DFT results

Q: What does r²SCAN give for AuCuSb<sub>4</sub> (P2<sub>1</sub>/c, #14)?
A: The mean atoms-in-molecules (AIM) basin volume for Cu is 14.9 Å3, the mean atoms-in-molecules (AIM) basin volume for Au is 23.7 Å3 and the mean atoms-in-molecules (AIM) basin volume for Sb is 26.1 Å3.

Task: estimate the r²SCAN result for InNi<sub>9</sub>Si<sub>2</sub> (P4/mmm, #123).
Answer: mean atoms-in-molecules (AIM) basin volume for Ni 10.9 Å3, mean atoms-in-molecules (AIM) basin volume for In 13.8 Å3 and mean atoms-in-molecules (AIM) basin volume for Si 10.8 Å3

Q: What does r2SCAN+rVV10 give for MgSb<sub>4</sub>Se<sub>7</sub> (C2/m, #12)?
A: The mean atoms-in-molecules (AIM) basin volume for Mg is 6.2 Å3, the mean atoms-in-molecules (AIM) basin volume for Sb is 23.3 Å3 and the mean atoms-in-molecules (AIM) basin volume for Se is 31.9 Å3.

Q: What does r2SCAN+rVV10 give for Sb<sub>2</sub>Se<sub>3</sub> (R-3c, #167)?
A: The mean atoms-in-molecules (AIM) basin volume for Sb is 23.5 Å3 and the mean atoms-in-molecules (AIM) basin volume for Se is 33.8 Å3.

Q: What does r²SCAN give for La3Ga2 (P4/mbm)?
A: The mean atoms-in-molecules (AIM) basin volume for La is 29.2 Å3 and the mean atoms-in-molecules (AIM) basin volume for Ga is 30.9 Å3.

Q: What does r²SCAN give for ZnNiCoGe (F-43m, #216)?
A: The mean atoms-in-molecules (AIM) basin volume for Co is 11.4 Å3, the mean atoms-in-molecules (AIM) basin volume for Ni is 11.6 Å3, the mean atoms-in-molecules (AIM) basin volume for Zn is 10.5 Å3 and the mean atoms-in-molecules (AIM) basin volume for Ge is 13.8 Å3.

Q: What does r2SCAN+rVV10 give for C<sub>14</sub>H<sub>22</sub>N<sub>2</sub>NiO<sub>4</sub>S<sub>4</sub> (P-1, #2)?
A: The mean atoms-in-molecules (AIM) basin volume for N is 10.3 Å3, the mean atoms-in-molecules (AIM) basin volume for H is 5.7 Å3, the mean atoms-in-molecules (AIM) basin volume for Ni is 12.3 Å3, the mean atoms-in-molecules (AIM) basin volume for C is 7.7 Å3, the mean atoms-in-molecules (AIM) basin volume for O is 17.8 Å3 and the mean atoms-in-molecules (AIM) basin volume for S is 26.8 Å3.

Q: What does r2SCAN+U give for Nb<sub>2</sub>Fe<sub>2</sub>O<sub>7</sub> (C2/m, #12)?
A: The mean atoms-in-molecules (AIM) basin volume for Fe is 10.7 Å3, the mean atoms-in-molecules (AIM) basin volume for Nb is 10.4 Å3 and the mean atoms-in-molecules (AIM) basin volume for O is 15.7 Å3.

Task: estimate the r2SCAN+rVV10 result for C<sub>8</sub>H<sub>12</sub>CuN<sub>18</sub>O<sub>6</sub> (P-1, #2).
Answer: mean atoms-in-molecules (AIM) basin volume for Cu 9.6 Å3, mean atoms-in-molecules (AIM) basin volume for C 7.4 Å3, mean atoms-in-molecules (AIM) basin volume for O 14.3 Å3, mean atoms-in-molecules (AIM) basin volume for N 11.5 Å3 and mean atoms-in-molecules (AIM) basin volume for H 4.4 Å3

Q: What does r2SCAN+rVV10 give for C<sub>14</sub>H<sub>6</sub>Br<sub>2</sub>S<sub>4</sub> (P2<sub>1</sub>/c, #14)?
A: The mean atoms-in-molecules (AIM) basin volume for C is 10.6 Å3, the mean atoms-in-molecules (AIM) basin volume for H is 6.6 Å3, the mean atoms-in-molecules (AIM) basin volume for S is 23.4 Å3 and the mean atoms-in-molecules (AIM) basin volume for Br is 33.0 Å3.

Q: What does r²SCAN give for Pd<sub>5</sub>Ni (Cmmm, #65)?
A: The mean atoms-in-molecules (AIM) basin volume for Ni is 11.1 Å3 and the mean atoms-in-molecules (AIM) basin volume for Pd is 15.0 Å3.

Task: estimate the r²SCAN result for Y<sub>15</sub>GdO<sub>24</sub> (C2, #5).
Answer: mean atoms-in-molecules (AIM) basin volume for Gd 15.2 Å3, mean atoms-in-molecules (AIM) basin volume for Y 12.9 Å3 and mean atoms-in-molecules (AIM) basin volume for O 16.2 Å3

Task: estimate the r2SCAN+U result for Fe<sub>4</sub>GeO<sub>8</sub> (C2/m, #12).
Answer: mean atoms-in-molecules (AIM) basin volume for Fe 8.5 Å3, mean atoms-in-molecules (AIM) basin volume for Ge 6.4 Å3 and mean atoms-in-molecules (AIM) basin volume for O 13.3 Å3

Task: estimate the r²SCAN result for SrNi3Sn2 (P63/mmc).
Answer: mean atoms-in-molecules (AIM) basin volume for Sr 20.4 Å3, mean atoms-in-molecules (AIM) basin volume for Ni 15.3 Å3 and mean atoms-in-molecules (AIM) basin volume for Sn 25.3 Å3

Task: estimate the r2SCAN+rVV10 result for Nd(NH<sub>2</sub>SO<sub>3</sub>)<sub>3</sub>·2H<sub>2</sub>O (P-1, #2).
Answer: mean atoms-in-molecules (AIM) basin volume for Nd 15.7 Å3, mean atoms-in-molecules (AIM) basin volume for N 15.0 Å3, mean atoms-in-molecules (AIM) basin volume for H 2.6 Å3, mean atoms-in-molecules (AIM) basin volume for S 3.9 Å3 and mean atoms-in-molecules (AIM) basin volume for O 16.4 Å3

Q: What does r2SCAN+U give for ReMn<sub>3</sub>O<sub>6</sub> (P1, #1)?
A: The mean atoms-in-molecules (AIM) basin volume for Mn is 9.8 Å3, the mean atoms-in-molecules (AIM) basin volume for Re is 9.4 Å3 and the mean atoms-in-molecules (AIM) basin volume for O is 11.9 Å3.

Task: estimate the r²SCAN result for Pt<sub>3</sub>CoLa<sub>2</sub>Si<sub>4</sub> (P-4m2, #115).
Answer: mean atoms-in-molecules (AIM) basin volume for La 19.9 Å3, mean atoms-in-molecules (AIM) basin volume for Co 14.4 Å3, mean atoms-in-molecules (AIM) basin volume for Pt 23.8 Å3 and mean atoms-in-molecules (AIM) basin volume for Si 13.2 Å3

Task: estimate the r²SCAN result for InCo<sub>4</sub>As<sub>3</sub> (Imm2, #44).
Answer: mean atoms-in-molecules (AIM) basin volume for Co 11.4 Å3, mean atoms-in-molecules (AIM) basin volume for In 17.2 Å3 and mean atoms-in-molecules (AIM) basin volume for As 16.5 Å3

Q: What does r²SCAN give for CoNaFr<sub>2</sub>H<sub>6</sub> (P-3m1, #164)?
A: The mean atoms-in-molecules (AIM) basin volume for Fr is 46.4 Å3, the mean atoms-in-molecules (AIM) basin volume for Na is 10.0 Å3, the mean atoms-in-molecules (AIM) basin volume for Co is 11.5 Å3 and the mean atoms-in-molecules (AIM) basin volume for H is 11.8 Å3.

Q: What does r²SCAN give for In<sub>3</sub>Mg<sub>3</sub>Y<sub>2</sub> (Pmmm, #47)?
A: The mean atoms-in-molecules (AIM) basin volume for Y is 18.8 Å3, the mean atoms-in-molecules (AIM) basin volume for Mg is 13.4 Å3 and the mean atoms-in-molecules (AIM) basin volume for In is 38.4 Å3.

Task: estimate the r²SCAN result for ordered Mg<sub>0.5</sub>Zn<sub>0.5</sub>Zr (Cm, #8).
Answer: mean atoms-in-molecules (AIM) basin volume for Mg 7.0 Å3, mean atoms-in-molecules (AIM) basin volume for Zr 24.7 Å3 and mean atoms-in-molecules (AIM) basin volume for Zn 24.4 Å3

Q: What does r²SCAN give for MnTaB<sub>2</sub> (Pnma, #62)?
A: The mean atoms-in-molecules (AIM) basin volume for Ta is 12.0 Å3, the mean atoms-in-molecules (AIM) basin volume for Mn is 9.7 Å3 and the mean atoms-in-molecules (AIM) basin volume for B is 8.7 Å3.

Q: What does r²SCAN give for YScIn2 (Fm-3m)?
A: The mean atoms-in-molecules (AIM) basin volume for Y is 17.8 Å3, the mean atoms-in-molecules (AIM) basin volume for Sc is 14.3 Å3 and the mean atoms-in-molecules (AIM) basin volume for In is 32.8 Å3.

Q: What does r²SCAN give for Ga<sub>2</sub>PtPdZr<sub>2</sub> (P-6m2, #187)?
A: The mean atoms-in-molecules (AIM) basin volume for Zr is 14.1 Å3, the mean atoms-in-molecules (AIM) basin volume for Pd is 20.7 Å3, the mean atoms-in-molecules (AIM) basin volume for Pt is 23.4 Å3 and the mean atoms-in-molecules (AIM) basin volume for Ga is 15.3 Å3.

Task: estimate the r²SCAN result for PtTi<sub>6</sub>Se<sub>2</sub> (P-62m, #189).
Answer: mean atoms-in-molecules (AIM) basin volume for Ti 12.2 Å3, mean atoms-in-molecules (AIM) basin volume for Pt 26.7 Å3 and mean atoms-in-molecules (AIM) basin volume for Se 23.4 Å3

Q: What does r²SCAN give for Ni2AuGa (P4/mmm)?
A: The mean atoms-in-molecules (AIM) basin volume for Ni is 11.3 Å3, the mean atoms-in-molecules (AIM) basin volume for Au is 17.6 Å3 and the mean atoms-in-molecules (AIM) basin volume for Ga is 11.5 Å3.

Q: What does r²SCAN give for Ag<sub>2</sub>Sr<sub>3</sub>O<sub>5</sub> (Immm, #71)?
A: The mean atoms-in-molecules (AIM) basin volume for Ag is 16.8 Å3, the mean atoms-in-molecules (AIM) basin volume for Sr is 16.4 Å3 and the mean atoms-in-molecules (AIM) basin volume for O is 14.1 Å3.

Q: What does r²SCAN give for ZrTi2Ni2Pd2As4 (Pm)?
A: The mean atoms-in-molecules (AIM) basin volume for Zr is 13.6 Å3, the mean atoms-in-molecules (AIM) basin volume for Ti is 10.4 Å3, the mean atoms-in-molecules (AIM) basin volume for Ni is 13.0 Å3, the mean atoms-in-molecules (AIM) basin volume for Pd is 17.6 Å3 and the mean atoms-in-molecules (AIM) basin volume for As is 20.2 Å3.

Task: estimate the r²SCAN result for Ga<sub>11</sub>Mn<sub>4</sub> (P-1, #2).
Answer: mean atoms-in-molecules (AIM) basin volume for Mn 12.7 Å3 and mean atoms-in-molecules (AIM) basin volume for Ga 16.3 Å3

Task: estimate the r²SCAN result for Al<sub>4</sub>CuY<sub>5</sub> (P4/mmm, #123).
Answer: mean atoms-in-molecules (AIM) basin volume for Y 17.5 Å3, mean atoms-in-molecules (AIM) basin volume for Cu 25.4 Å3 and mean atoms-in-molecules (AIM) basin volume for Al 29.1 Å3

Task: estimate the r²SCAN result for V4CrAl (P2/m).
Answer: mean atoms-in-molecules (AIM) basin volume for V 13.0 Å3, mean atoms-in-molecules (AIM) basin volume for Cr 14.0 Å3 and mean atoms-in-molecules (AIM) basin volume for Al 14.9 Å3

Task: estimate the r²SCAN result for Pt<sub>3</sub>FeCa<sub>2</sub>Ge<sub>4</sub> (P-4m2, #115).
Answer: mean atoms-in-molecules (AIM) basin volume for Ca 13.5 Å3, mean atoms-in-molecules (AIM) basin volume for Fe 14.3 Å3, mean atoms-in-molecules (AIM) basin volume for Pt 24.9 Å3 and mean atoms-in-molecules (AIM) basin volume for Ge 17.2 Å3